Simulation summary

Compound, Space group, Functional, Result
Sr4Ni8GaSiGe2, Pm, DFT (PBEsol), unit-cell volume 297.1 Å³; number of atoms in the cell 16
La2Ni2O5, P42/m, TM, unit-cell volume (18 atoms) 234.9 Å³; volume per atom 13.05 Å³
Sr2LiAuIn4, Amm2, DFT (r2SCAN), unit-cell volume 415.4 Å³; number of atoms in the cell 16; volume per atom 25.96 Å³
ScCo2Al5, I4/mmm, N12, unit-cell volume 230.8 Å³; number of atoms in the cell 16; volume per atom 14.43 Å³
TiCoCu, Cmcm, hybrid DFT (HSE06), unit-cell volume 149.2 Å³; number of formula units Z 4
Hg2Cd2STe3, "P3m1, trigonal", hybrid DFT (HSE06), unit-cell volume 263.1 Å³; number of atoms in the cell 8; volume per atom 32.89 Å³
Ca2Ti2MnO8, C2/m, PET-OMat-S+D3(BJ) (machine-learned potential), unit-cell volume (26 atoms) 315.0 Å³
Al4OsMo2B2, "Cmmm, orthorhombic", DFT (r2SCAN), unit-cell volume (18 atoms) 221.6 Å³
HfZnN2, "I4_1/amd, tetragonal", DFT (PBEsol), unit-cell volume (Z = 4) 179.3 Å³
BiPtTe, Pca21, DFT (r2SCAN), unit-cell volume (12 atoms) 303.7 Å³; volume per atom 25.31 Å³
CoPt2NiSi2, R3m, DFT (PBE), "unit-cell volume (hexagonal axes, Z = 3) 251.1 Å³"
rock-salt CaTe, -, DFT (r2SCAN), unit-cell volume 260.2 Å³; number of atoms in the cell 8; volume per atom 32.53 Å³
Nb5VW4, P4/mmm, r2SCAN+rVV10, unit-cell volume (Z = 1) 165.0 Å³
SnInSrH, "P3m1, trigonal", hybrid DFT (HSE06), unit-cell volume (4 atoms) 99.27 Å³
LaNi2H7, Amm2, DFT (r2SCAN), unit-cell volume 155.0 Å³; number of formula units Z 2
RhSr, "I4_1/amd, tetragonal", DFT (r2SCAN), unit-cell volume 436.6 Å³; number of formula units Z 8; volume per atom 27.29 Å³
NbSiC2, "P-4m2, tetragonal", DFT (r2SCAN), unit-cell volume 98.11 Å³; number of formula units Z 2
Cu2PtNiAl4, Pmmm, DFT (r2SCAN), unit-cell volume (8 atoms) 104.1 Å³; volume per atom 13.01 Å³
rutile VO2, "P4_2/mnm, tetragonal", DFT-LDA, unit-cell volume 55.97 Å³; number of formula units Z 2
Ir9Ti2Hf, "P-3m1, trigonal", DFT (PBEsol), unit-cell volume (12 atoms) 173.2 Å³; volume per atom 14.43 Å³
AsSeBr, "P2_1/m, monoclinic", DFT-LDA, unit-cell volume 150.2 Å³; number of formula units Z 2
BiAlBa2O6, "Fm-3m, cubic", r2SCAN+rVV10, unit-cell volume (Z = 4) 534.6 Å³; volume per atom 13.36 Å³
zero-dimensional perovskite PbCs4Br6, "R-3c, rhombohedral", r2SCAN+D4, "unit-cell volume (hexagonal axes, 66 atoms) 2839 Å³"
GaI2, R3c, r2SCAN+rVV10, "unit-cell volume (hexagonal axes, Z = 36) 4159 Å³"